Within r²SCAN, MgNb2Co2 (P4/mbm) is found to have a mean Bader charge (Mg) of 1.51 e, a mean Bader charge (Nb) of 0.62 e and a mean Bader charge (Co) of -1.38 e.
Within PBEsol, AlB2-type CrB2 (P6/mmm) (-1% biaxial strain in the (0001) plane) is found to have a net moment of 0.25 μB per atom.